formula	symmetry	theory	result
Cs₂ZnSi	#63	PET-MAD-S 1.6 (machine-learned potential)	unit cell volume 605.0 Å³; number of formula units Z 4
ThMn2GaC	Cmcm	DFT (r2SCAN)	unit cell volume (20 atoms) 328.6 Å³; volume per atom 16.43 Å³
Li₂MgAg	#225	DFT (PBE)	unit cell volume 277.8 Å³; number of formula units Z 4
CdAl₈	#139	DFT (r2SCAN)	unit cell volume 300.0 Å³; number of atoms in the cell 18